Calculated properties

crystal & symmetry & system & functional & result & measured \\
\hline
Ti5Bi & Cmmm, orthorhombic & - & r2SCAN & distance to the convex hull 19 meV atom⁻¹; energy of cohesion 4.39 eV atom⁻¹; density of states at the Fermi level 0.84 per eV per atom; unrenormalized Sommerfeld coefficient γ0 11.82 mJ/(mol K²); mass density 6.68 g/cm³; DFT+SOC formation energy -0.086 eV atom⁻¹ & - \\
Mn3CoAl4 & P4/mmm, tetragonal & - & r2SCAN & distance to the convex hull 10 meV atom⁻¹; energy of cohesion 3.97 eV atom⁻¹; density of states at the Fermi level 0.36 per eV per atom; unrenormalized Sommerfeld coefficient γ0 6.88 mJ/(mol K²); mass density 5.21 g/cm³ & - \\
YZn12 & I4/mmm & - & r2SCAN & distance to the convex hull 0.0 meV atom⁻¹; energy of cohesion 1.89 eV atom⁻¹; density of states at the Fermi level 0.18 per eV per atom; unrenormalized Sommerfeld coefficient γ0 5.5 mJ/(mol K²); mass density 7.40 g/cm³ & - \\
TlI & Fm-3m, cubic & - & a learned potential, harmonic, at constant volume, without any electrons' part, on a structure that the potential relaxed and DFT didn't & harmonic heat capacity at 298 K by a learned potential 49.6 J/(mol K) & TlI (Cmcm): heat capacity = 52.51 J/(mol K) (298 K) \\
HfVNi2Ge2 & Pmm2 & 2 + 2 superlattice & PBEsol+DMFT & linear specific heat coefficient γ 16.944 mJ/(mol K²) & - \\
MgRhBi & F-43m, cubic & - & r2SCAN & distance to the convex hull 34 meV atom⁻¹; energy of cohesion 3.49 eV atom⁻¹; density of states at the Fermi level 0.59 per eV per atom; unrenormalized Sommerfeld coefficient γ0 4.14 mJ/(mol K²); mass density 8.70 g/cm³; DFT+SOC formation energy -0.295 eV atom⁻¹ & - \\
WRu2Zn & Fm-3m, cubic & 7.5 GPa & PBEsol+DMFT & linear specific heat coefficient γ 1.388 mJ/(mol K²) & - \\
CoPt6Al & P4/mmm, tetragonal & - & r2SCAN & distance to the convex hull 20 meV atom⁻¹; energy of cohesion 5.71 eV atom⁻¹; density of states at the Fermi level 0.74 per eV per atom; unrenormalized Sommerfeld coefficient γ0 14.00 mJ/(mol K²); mass density 17.83 g/cm³; DFT+SOC formation energy -0.392 eV atom⁻¹ & - \\